Simulation summary

Formula & Symmetry & measured & Theory & Result \\
\hline
orthorhombic Sc7Tl3 intermetallic & Immm, #71 & - & r²SCAN & theoretical density 6.65 g/cm³; signed distance to the hull of all other phases (positive above) 11 meV per atom; E_coh per atom 3.77 eV per atom; DOS at E_F 0.49 per eV per atom \\
A15 Zr3Sn & - & a = 5.65 Å (A15, rapidly quenched) & r²SCAN & theoretical density 7.282 g/cm³; mean nearest-neighbour (NN) spacing 2.901 Å; unit-cell edge length a 5.635 Å; average Zr-site bond length (14 nearest neighbors) 3.275 Å \\
Cs3NiO2(O2)2 & P-1 & - & r2SCAN+U & theoretical density 4.03 g/cm³ \\
orthorhombic calcium technetium phosphide (CaTc4P2) & Cmmm, #65 & - & r²SCAN & theoretical density 7.43 g/cm³; signed distance to the hull of all other phases (positive above) -45 meV per atom; E_coh per atom 5.50 eV per atom; DOS at E_F 0.53 per eV per atom \\
orthorhombic iron gallium oxide (Fe3GaO6) & Ima2, #46 & - & r2SCAN+U & theoretical density 5.08 g/cm³; signed distance to the hull of all other phases (positive above) 66 meV per atom \\
hexagonal GaAl2 intermetallic & P-6m2, #187 & - & r²SCAN & theoretical density 4.20 g/cm³; E_coh per atom 3.27 eV per atom; DOS at E_F 0.362 per eV per atom \\
monoclinic YBr4O(ClO2) & Pc, #7 & - & r2SCAN+rVV10 & theoretical density 3.98 g/cm³; E_coh per atom 3.15 eV per atom \\
tetragonal VFe intermetallic & P4mm, #99 & - & r²SCAN & theoretical density 7.01 g/cm³; signed distance to the hull of all other phases (positive above) 22 meV per atom; E_coh per atom 4.76 eV per atom; DOS at E_F 0.51 per eV per atom \\
monoclinic Sr2Be2SbAs3 & Cm, #8 & - & r²SCAN & theoretical density 5.03 g/cm³; signed distance to the hull of all other phases (positive above) 33 meV per atom; E_coh per atom 3.54 eV per atom \\
epsilon-zinc(II) hydroxide & - & density = 3.082 g/cm³ & r2SCAN+rVV10 & theoretical density 3.21 g/cm³; signed distance to the hull of all other phases (positive above) 8 meV per atom; E_coh per atom 3.71 eV per atom \\
orthorhombic cadmium mercury sulfide (Cd2HgS3) & Imm2, #44 & - & GGA-PBEsol & theoretical density 5.764 g/cm³; mean nearest-neighbour (NN) spacing 2.530 Å; unit-cell edge length a 4.143 Å; unit-cell parameter b 12.41 Å; unit-cell edge length c 5.845 Å; average Hg-site bond length (4 nearest neighbors) 2.548 Å \\
triclinic barium cobalt oxide (Ba2CoO3) & P-1, #2 & - & r2SCAN+U & theoretical density 6.06 g/cm³ \\
monoclinic potassium hexabromotellurate & P21/c, #14 & - & r2SCAN+rVV10 & theoretical density 3.83 g/cm³; signed distance to the hull of all other phases (positive above) -52 meV per atom; E_coh per atom 2.63 eV per atom \\
orthorhombic lithium zinc gallium oxide (LiZn2GaO4) & Cmcm, #63 & - & r²SCAN & theoretical density 4.80 g/cm³; signed distance to the hull of all other phases (positive above) 26 meV per atom; E_coh per atom 4.24 eV per atom \\
orthorhombic bismuth oxide fluoride & Pnma, #62 & BiOF (zavaritskite, P4/nmm): density = 9 g/cm³ (measured specific gravity) & r2SCAN+rVV10 & theoretical density 8.58 g/cm³; signed distance to the hull of all other phases (positive above) 65 meV per atom; E_coh per atom 4.04 eV per atom \\
orthorhombic Ag5Ga5Te6S4 & C222, #21 & - & r2SCAN+rVV10 & theoretical density 5.63 g/cm³; E_coh per atom 3.31 eV per atom \\